DFT results

KMgSb (P4/nmm), at 600 kelvin by r²SCAN+rVV10 => cubic forces at classical thermal displacements percent of harmonic 29, four phonon percent of heat carrying phonons scattering 17, tunnelling percent of conductivity 5